Computed values

We ran N12 on MgGeBi2 (I-42d, #122) and found that its volume per atom is 34.5 A^3/atom.

When TlVO9S2 (P212121, #19) is calculated with r2SCAN shifted to the HSE06 gap, the E_onset (direct absorption, α = 1/μm) is 2.98 eV, the computed absorption onset relative to the band gap is 0.26 eV, the E_onset (direct absorption, α = 10/μm) is 3.28 eV, the direct optical absorption coefficient α at λ = 589 nm is 0.00 per μm and the ideal solar cell efficiency for a 0.5 μm thick absorber with direct absorption only is 4.3 %.

We ran r2SCAN+rVV10 on Gd2I5 (P21/m) and found that its average volume of gadolinium atoms by Bader partitioning is 20.1 Å³ and its average volume of iodine atoms by Bader partitioning is 43.8 Å³.

When Fe on Sc's site in ScAlN2 (Pmc21) (in the growth that favours it most) is calculated with r2SCAN with HSE06 band edges, the formation energy at the VBM for charge state -3 is 12.04 eV.

We ran r2SCAN meta-GGA on GaPt12Hf3 (P4/mmm, #123) (remark: metallic, and in good metals electrons carry most of the heat) and found that its Pugh's ratio B/G is 2.47, its longitudinal sound velocity is 4.42 km s⁻¹, its transverse elastic wave velocity vt is 2.26 km s⁻¹, its average sound speed v_avg is 2.54 km s⁻¹, its Debye temperature is 301 K and its κph,min is 0.79 W/m-K.

When CaLa2Si2 (P4/mbm) is calculated with r2SCAN meta-GGA, the La 5d orbital occupancy per atom is 2.3, the La 5d-band center vs. EF (occupied states) is -1.59 eV, the La 4f orbital occupancy per atom is 0.1, the La 4f-band center vs. EF (occupied states) is -1.24 eV, the Si 3p orbital occupancy per atom is 3.2 and the Si 3p-band center vs. EF (occupied states) is -1.94 eV.

When F replacing O in SnHfSi2O7 (C2, #5) (Wyckoff 4c, x = 0.14, y = 0.19, z = 0.26) is calculated with HSE06 hybrid DFT (remark: further charges may be stable), the (−/+) thermodynamic transition level above the valence band edge is 3.08 eV and the (−/+) thermodynamic transition level below the conduction band edge is 1.08 eV.

When the GaAs (110) (F-43m)/InGaP2 (100) (P-4m2) [zincblende (110)] interface, lattice match 3 is calculated with r2SCAN+rVV10 with dielectric-dependent hybrid r2SCAN band edges (remark: this method missed its lab check), the valence band offset ΔEv (positive if lower in InGaP2) is 0.35 eV and the conduction band offset ΔEc (positive if lower in InGaP2) is -0.20 eV. Experimentally, the interface of Ga0.5In0.5P with GaAs has a valence band offset of 262 meV (GaAs's edge is the higher, film, lattice-matched, from band gap difference of 483 meV minus measured conduction band offset, infrared intersubband absorption). Experimentally, the interface of GaAs with In0.5Ga0.5P has a conduction band offset of 0.12 eV (In0.5Ga0.5P's edge is the higher).

When RhMnHfGe (F-43m, #216) is calculated with DFT-LDA, the heat of formation is -0.53 eV atom⁻¹.

When Ga replacing Ge in Al2BaGe2 (I4/mmm, #139) (substitution level 1/10) is calculated with SevenNet-0 (machine-learned potential) (remark: doubtful: it relaxed to a cell whose proportions differ from the given one's by over 8%), the ΔE_sub is 0.30 eV.

When Sn2PdZr6 (P-62m, #189) is calculated with r2SCAN meta-GGA, the ħω_p (intraband, unscreened) is 3.66 eV, the minimum Drude plasma frequency over polarization directions is 2.13 eV, the ħω of the lowest plasmon is 15.49 eV, the localised surface plasmon Q factor (−ε1/ε2) for 633 nm light is 0.02, the αs (opaque sample) is 44 % and the visible light transmittance of a 10 nm film is 26 %.

We ran HSE06+SOC on n-type carriers in NaCsS (P4/nmm, #129) and found that its (PF/τ)_max (300 K) is 6.8 ×10¹⁰ W/(m K² s), its (PF/τ)_max (600 K) is 19 ×10¹⁰ W/(m K² s) and its (PF/τ)_max (900 K) is 31 ×10¹⁰ W/(m K² s).